With r2SCAN, we obtain for the (10-1) surface of Ti10O13 (C2/m) a surface energy γ of 1.23 J/m^2.